## Cu2Zn [Cmcm]
DFT (r2SCAN) results
unscreened Drude plasma frequency ħω_p: 8.76 eV
minimum Drude plasma frequency over polarization directions: 8.15 eV
lowest plasmon energy ħω_pl: 12.27 eV
−Re(ε)/Im(ε) at a wavelength of 633 nm: 3.4
opaque-surface solar absorptance α_sol: 18 %
visible transmittance T_vis at a film thickness of 10 nm: 42 %

## Mo2Rh2Pt [C2/c]
DFT (r2SCAN) results
unscreened Drude plasma frequency ħω_p: 3.72 eV
minimum Drude plasma frequency over polarization directions: 3.45 eV
lowest plasmon energy ħω_pl: 10.57 eV
−Re(ε)/Im(ε) at a wavelength of 633 nm: 0.02
opaque-surface solar absorptance α_sol: 32 %
visible transmittance T_vis at a film thickness of 10 nm: 9 %

## BaGeP [P21/m]
r2SCAN+rVV10 results
unscreened Drude plasma frequency ħω_p: 2.80 eV
minimum Drude plasma frequency over polarization directions: 1.84 eV
lowest plasmon energy ħω_pl: 11.44 eV
opaque-surface solar absorptance α_sol: 67 %
visible transmittance T_vis at a film thickness of 10 nm: 49 %
width of the hyperbolic region: 0.26 eV

## Hf5Ru4Al [P4/mmm]
DFT (r2SCAN) results
unscreened Drude plasma frequency ħω_p: 2.70 eV
minimum Drude plasma frequency over polarization directions: 2.38 eV
lowest plasmon energy ħω_pl: 15.50 eV
opaque-surface solar absorptance α_sol: 46 %
visible transmittance T_vis at a film thickness of 10 nm: 19 %
width of the hyperbolic region: 0.00 eV

## BaPtCu [P-6m2, hexagonal]
DFT (r2SCAN) results
unscreened Drude plasma frequency ħω_p: 4.01 eV
minimum Drude plasma frequency over polarization directions: 2.66 eV
lowest plasmon energy ħω_pl: 6.79 eV
opaque-surface solar absorptance α_sol: 56 %
visible transmittance T_vis at a film thickness of 10 nm: 31 %
width of the hyperbolic region: 0.00 eV

## Pd4InSn12 [Im-3, cubic]
DFT (r2SCAN) results
unscreened Drude plasma frequency ħω_p: 3.48 eV
lowest plasmon energy ħω_pl: 13.12 eV
−Re(ε)/Im(ε) at a wavelength of 633 nm: 0.61
opaque-surface solar absorptance α_sol: 26 %
visible transmittance T_vis at a film thickness of 10 nm: 16 %
mean imaginary dielectric constant ε₂ due to interband transitions at wavelengths of 800 to 2500 nm: 80

## PtAu2Zn2 [Cmmm, orthorhombic]
DFT (r2SCAN) results
unscreened Drude plasma frequency ħω_p: 7.31 eV
minimum Drude plasma frequency over polarization directions: 6.71 eV
−Re(ε)/Im(ε) at a wavelength of 633 nm: 0.75
opaque-surface solar absorptance α_sol: 31 %
visible transmittance T_vis at a film thickness of 10 nm: 33 %
width of the hyperbolic region: 0.00 eV

## Cu2Ga [P-62m, hexagonal]
DFT (r2SCAN) results
unscreened Drude plasma frequency ħω_p: 7.30 eV
minimum Drude plasma frequency over polarization directions: 6.04 eV
lowest plasmon energy ħω_pl: 14.69 eV
−Re(ε)/Im(ε) at a wavelength of 633 nm: 0.41
opaque-surface solar absorptance α_sol: 30 %
visible transmittance T_vis at a film thickness of 10 nm: 23 %

## Ca5Cu2Zn [I4/mcm]
DFT (r2SCAN) results
unscreened Drude plasma frequency ħω_p: 3.23 eV
minimum Drude plasma frequency over polarization directions: 2.96 eV
lowest plasmon energy ħω_pl: 10.21 eV
−Re(ε)/Im(ε) at a wavelength of 633 nm: 1.3
opaque-surface solar absorptance α_sol: 28 %
visible transmittance T_vis at a film thickness of 10 nm: 47 %

## CaTi2Rh3 [P4/mmm, tetragonal]
DFT (r2SCAN) results
unscreened Drude plasma frequency ħω_p: 3.61 eV
minimum Drude plasma frequency over polarization directions: 3.19 eV
lowest plasmon energy ħω_pl: 10.82 eV
opaque-surface solar absorptance α_sol: 46 %
visible transmittance T_vis at a film thickness of 10 nm: 27 %
width of the hyperbolic region: 0.00 eV

## La2Ag3Sn2 [C2/m]
DFT (r2SCAN) results
unscreened Drude plasma frequency ħω_p: 3.31 eV
minimum Drude plasma frequency over polarization directions: 2.56 eV
lowest plasmon energy ħω_pl: 11.85 eV
opaque-surface solar absorptance α_sol: 47 %
visible transmittance T_vis at a film thickness of 10 nm: 27 %
width of the hyperbolic region: 0.00 eV

## SrYAu2 [P4/mmm, tetragonal]
DFT (r2SCAN) results
unscreened Drude plasma frequency ħω_p: 5.20 eV
minimum Drude plasma frequency over polarization directions: 4.77 eV
lowest plasmon energy ħω_pl: 11.43 eV
−Re(ε)/Im(ε) at a wavelength of 633 nm: 0.73
opaque-surface solar absorptance α_sol: 39 %
visible transmittance T_vis at a film thickness of 10 nm: 57 %

## Y2Ir4Ga3Ge [P-4m2, tetragonal]
DFT (r2SCAN) results
unscreened Drude plasma frequency ħω_p: 4.11 eV
minimum Drude plasma frequency over polarization directions: 3.07 eV
lowest plasmon energy ħω_pl: 15.31 eV
−Re(ε)/Im(ε) at a wavelength of 633 nm: 0.06
opaque-surface solar absorptance α_sol: 42 %
visible transmittance T_vis at a film thickness of 10 nm: 24 %

## La2Ni4ZnAs3 [P-4m2, tetragonal]
DFT (r2SCAN) results
unscreened Drude plasma frequency ħω_p: 3.53 eV
minimum Drude plasma frequency over polarization directions: 2.82 eV
lowest plasmon energy ħω_pl: 14.74 eV
opaque-surface solar absorptance α_sol: 49 %
visible transmittance T_vis at a film thickness of 10 nm: 32 %
width of the hyperbolic region: 0.00 eV

## BaIr2GeAs [I4mm, tetragonal]
DFT (r2SCAN) results
unscreened Drude plasma frequency ħω_p: 3.59 eV
minimum Drude plasma frequency over polarization directions: 2.99 eV
lowest plasmon energy ħω_pl: 0.84 eV
energy width of the transparent range above the plasmon: 0.00 eV
opaque-surface solar absorptance α_sol: 55 %
visible transmittance T_vis at a film thickness of 10 nm: 33 %

## TmAlB4 [Pbam, orthorhombic]
DFT (r2SCAN) results
unscreened Drude plasma frequency ħω_p: 4.19 eV
minimum Drude plasma frequency over polarization directions: 3.28 eV
lowest plasmon energy ħω_pl: 19.94 eV
−Re(ε)/Im(ε) at a wavelength of 633 nm: 0.06
opaque-surface solar absorptance α_sol: 46 %

## LaPd2Bi2 [P4/nmm, tetragonal]
r2SCAN+rVV10 results
unscreened Drude plasma frequency ħω_p: 3.85 eV
minimum Drude plasma frequency over polarization directions: 3.32 eV
lowest plasmon energy ħω_pl: 11.22 eV
opaque-surface solar absorptance α_sol: 44 %
visible transmittance T_vis at a film thickness of 10 nm: 27 %
width of the hyperbolic region: 0.00 eV

## CoRuAlGe [F-43m, cubic]
DFT (r2SCAN) results
unscreened Drude plasma frequency ħω_p: 4.09 eV
lowest plasmon energy ħω_pl: 20.50 eV
opaque-surface solar absorptance α_sol: 48 %
visible transmittance T_vis at a film thickness of 10 nm: 26 %
mean imaginary dielectric constant ε₂ due to interband transitions at wavelengths of 800 to 2500 nm: 25

## TiCo2Zn [Fm-3m, cubic]
DFT (r2SCAN) results
unscreened Drude plasma frequency ħω_p: 3.57 eV
lowest plasmon energy ħω_pl: 15.53 eV
opaque-surface solar absorptance α_sol: 44 %
visible transmittance T_vis at a film thickness of 10 nm: 19 %
mean imaginary dielectric constant ε₂ due to interband transitions at wavelengths of 800 to 2500 nm: 28

## FeNiGaAl [Pmmm, orthorhombic]
DFT (r2SCAN) results
unscreened Drude plasma frequency ħω_p: 2.28 eV
minimum Drude plasma frequency over polarization directions: 1.88 eV
lowest plasmon energy ħω_pl: 18.62 eV
−Re(ε)/Im(ε) at a wavelength of 633 nm: 0.26
opaque-surface solar absorptance α_sol: 42 %
visible transmittance T_vis at a film thickness of 10 nm: 29 %

## Y3GaOS [P21/m, monoclinic]
DFT (r2SCAN) results
unscreened Drude plasma frequency ħω_p: 2.47 eV
minimum Drude plasma frequency over polarization directions: 1.55 eV
lowest plasmon energy ħω_pl: 14.28 eV
opaque-surface solar absorptance α_sol: 58 %
visible transmittance T_vis at a film thickness of 10 nm: 44 %
width of the hyperbolic region: 0.00 eV

## La2BiSb4 [P-4m2]
r2SCAN+rVV10 results
unscreened Drude plasma frequency ħω_p: 3.16 eV
minimum Drude plasma frequency over polarization directions: 1.23 eV
lowest plasmon energy ħω_pl: 14.32 eV
opaque-surface solar absorptance α_sol: 45 %
visible transmittance T_vis at a film thickness of 10 nm: 30 %
width of the hyperbolic region: 0.00 eV

## La2In [Cmcm, orthorhombic]
DFT (r2SCAN) results
unscreened Drude plasma frequency ħω_p: 3.34 eV
minimum Drude plasma frequency over polarization directions: 2.76 eV
lowest plasmon energy ħω_pl: 10.94 eV
−Re(ε)/Im(ε) at a wavelength of 633 nm: 0.32
opaque-surface solar absorptance α_sol: 35 %
visible transmittance T_vis at a film thickness of 10 nm: 21 %

## TiVCAs [P-3m1, trigonal]
DFT (r2SCAN) results
unscreened Drude plasma frequency ħω_p: 2.80 eV
lowest plasmon energy ħω_pl: 21.47 eV
−Re(ε)/Im(ε) at a wavelength of 633 nm: 0.00
opaque-surface solar absorptance α_sol: 44 %
visible transmittance T_vis at a film thickness of 10 nm: 29 %
width of the hyperbolic region: 0.00 eV